First-principles data

| formula | symmetry | system | functional | remark | result | measured |
|---|---|---|---|---|---|---|
| Ba-Ca-Ag compound Ba2CaAg6 | P6/mmm | - | DFT (r2SCAN) | - | PDOS(EF) of barium 5d orbitals per eV per atom of Ba 0.50; PDOS(EF) of calcium 3d orbitals per eV per atom of Ca 0.28; PDOS(EF) of silver 4d orbitals per eV per atom of Ag 0.022 | - |
| Cu2AgAlS4 (copper silver aluminum sulfide) | I-42m | - | DFT (r2SCAN) | - | density of states within about 0.2 eV of the Fermi energy 0.760 states/eV per atom | - |
| La24YGa7O48 (lanthanum yttrium gallium oxide) | Cm | - | r2SCANh | - | crystallographic density Dx 6.12 g/cc; ΔE vs. competing phases 15 meV/atom | - |
| CaMgS2 (calcium magnesium sulfide) | Pmmn | - | MACE-MPA-0 (machine-learned potential) | without LO-TO splitting | top zone-centre optical mode 397 cm-1 | - |
| Ti-Pd-Cu compound Ti2Pd3Cu2 | C2/m | - | DFT (r2SCAN) | - | bare conduction-electron plasma energy Ep 2.85 eV; lowest principal unscreened plasma frequency 2.34 eV; lowest plasmon frequency 10.90 eV; solar absorptance of an opaque sample 43 %; visible transmittance T_vis at a film thickness of 10 nm 17 %; width of the hyperbolic frequency range 0.00 eV | - |
| Co2Si(P2O7)2 | C2/c | absolute temperature 600 K | r2SCAN+U | - | cubic anharmonic force as a percentage of the harmonic force at classical thermal displacements 18; four-phonon share of heat-carrying phonon scattering in per cent 24; Wigner coherence term as a percentage of total κL 50 | - |
| I4/m Ti5Te4(110) on Pnma SnS(100) | - | - | r2SCAN+rVV10 with HSE06 band edges | this method failed a lab check: a barrier's change between two metals on one substrate | φBp 1.10 eV | - |
| CoV3S8 (cobalt vanadium sulfide) | P6_3mc | - | DFT (r2SCAN) | - | per-atom electron population of the occupied Co(3d) states 7.6; EF-referenced center of mass of the occupied Co 3d partial DOS -2.12 eV; per-atom electron population of the occupied V(3d) states 3.7; EF-referenced center of mass of the occupied V 3d partial DOS -2.81 eV; per-atom electron population of the occupied S(3p) states 4.4; EF-referenced center of mass of the occupied S 3p partial DOS -3.44 eV | - |
| In0.4375Ga0.5625As/In0.75Ga0.25As0.1875P0.8125 on In0.25Ga0.75As(001) | - | - | HSE06 with spin–orbit coupling | - | band offset CBM(second layer) − CBM(first layer) 0.231 eV; band offset VBM(first layer) − VBM(second layer) 0.365 eV; calculated band gap of the first layer 0.747 eV; calculated band gap of the second layer 1.34 eV | - |
| La2C2P4ClF | Pm | - | HISS+SOC | - | average electron effective mass 0.48 m_e | - |
| In4Ga2AlP7 (indium gallium aluminum phosphide) | R3m | - | MGGAC | - | calculated largest gap near EF 1.840 eV; calculated energy separation between the highest filled and lowest empty states 1.840 eV | - |
| Y3Al2Ge4 (yttrium aluminum germanide) | C2/m | - | DFT (r2SCAN) | - | CIE L* 76; a* value -2; color parameter b* 0.00; C* (CIELAB color) 2 | - |
| RbIrWO6 (rubidium iridium tungsten oxide) | Imma | - | DFT (r2SCAN) | - | DOS at EF with SOC 0.15 per eV per atom; cohesive energy per atom with spin-orbit coupling (SOC) 5.27 eV/atom | - |
| chalcopyrite MgSnAs2 | - | bands: hse06, direction: fastest, kelvin: 600, field: 100, length: 50, alpha: 0.68 | ensemble Monte Carlo (on r2SCAN's valleys corrected by HSE06, with an input set by hand) | with an input chosen by hand | electron vd,max (600 K) 1.179 10⁷ cm/s; applied field at 600 K needed to bring electrons to 90% of their highest drift velocity 6.3 kV/cm; threshold field Eth for peak electron velocity at 600 K 8.4 kV/cm; electron drift velocity reduction from E_peak to 2E_peak (T = 600 K) 37 %; electron drift velocity vd (E = 100 kV/cm, T = 600 K) 0.31 10⁷ cm/s; average carrier energy for electrons at 600 K under a 100 kV/cm applied field 0.681 eV | - |
| cubic Laves phase yttrium dialuminide | - | - | MS2 | - | bulk modulus B 85 GPa | bulk modulus 80 GPa |
| ZnSnSb2 | I-42d | +0.75% biaxial strain in the (110) plane | DFT (r2SCAN) | without LO-TO splitting | top zone-centre optical mode 195 cm-1 | - |
| Sr-Mg-Au-Zn compound SrMgAu4Zn2 | R-3m | - | DFT (r2SCAN) | - | ε′(633 nm) -16; imaginary permittivity ε″ at 633 nm 12 | - |
| Cr-Mn-Al compound Cr3MnAl2 | P4mm | - | DFT (r2SCAN) | - | Drude plasma frequency 2.10 eV; √⟨v_F²⟩ 2.30 ×10⁵ m/s; resistivity–mean free path product (ρλ) 28.6 ×10⁻¹⁶ Ω m²; minimum plasma frequency 1.37 eV; maximum plasma frequency 2.38 eV; ρ × λ (best axis) 22.8 ×10⁻¹⁶ Ω m² | - |
| amorphous Si–Ca–O–N (28.8 at.% Si, 9.6 at.% Ca, 50.5 at.% O and 11.1 at.% N) | - | - | r2SCAN+rVV10 | a learned potential made the glass; this method failed its lab check; its conductivities tend to be low | thermal conductivity at 300 K from Allen-Feldman theory 0.879 W m⁻¹ K⁻¹; 300 K thermal diffusivity 0.453 mm²/s | - |
| Ag2NpO4 | C2/m | 237Np Mössbauer spectrum | DFT (r2SCAN) | - | Np Mössbauer isomer shift with respect to NpAl2 -52 mm/s | - |
| Ti2PdP2 (titanium palladium phosphide) | P6_3/mmc | - | DFT (r2SCAN) | - | Drude plasma frequency 2.35 eV; √⟨v_F²⟩ 3.26 ×10⁵ m/s; resistivity–mean free path product (ρλ) 31.7 ×10⁻¹⁶ Ω m²; minimum plasma frequency 2.34 eV; maximum plasma frequency 2.35 eV; ρ × λ (best axis) 30.5 ×10⁻¹⁶ Ω m² | - |
| Ti2IrSe6 (titanium iridium selenide) | C2/m | - | r2SCAN+rVV10 | - | stiffness coefficient c44 24.1 GPa; stiffness coefficient c55 30.1 GPa; stiffness coefficient c66 18.7 GPa; stiffness coefficient c15 11.0 GPa; stiffness coefficient c25 3.9 GPa; stiffness coefficient c35 25.2 GPa | - |
| Sr-Au-In-Ga compound Sr2Au4InGa3 | P-4m2 | - | DFT (r2SCAN) | - | stiffness coefficient c11 110 GPa; stiffness coefficient c12 41.2 GPa; stiffness coefficient c13 66.6 GPa; stiffness coefficient c33 111 GPa; stiffness coefficient c44 27.2 GPa; stiffness coefficient c66 19.7 GPa | - |
| Zr6PtC4 (zirconium platinum carbide) | Cmcm | - | DFT (r2SCAN) | - | per-atom electron population of the occupied Zr(4d) states 2.8; per-atom electron population of the occupied Pt(5d) states 8.8; EF-referenced center of mass of the occupied Pt 5d partial DOS -4.02 eV; per-atom electron population of the occupied C(2p) states 3.3; EF-referenced center of mass of the occupied C 2p partial DOS -2.78 eV | - |